Calculated properties

According to DFT (r2SCAN), CrB-type ScSi (space group Cmcm) has a product of λ and the phonons' mean square energy in r2SCAN, with any correction for spin-orbit coupling of 242 meV² and a logarithmic mean energy of the phonons that couple in r2SCAN, with any correction for spin-orbit coupling of 28.3 meV.